DFT results

TaCoSe4 (Pmn2_1, No. 31)
functional: r2SCAN+rVV10
formation energy relative to the convex hull: 0.0 meV per atom
cohesive energy (E_coh): 4.69 eV atom⁻¹
Fermi-level density of states: 0.12 per eV per atom
γ_band: 1.68 mJ/(mol K²)
density ρ: 7.36 g/cm3
energy of formation including the spin-orbit interaction: -0.669 eV atom⁻¹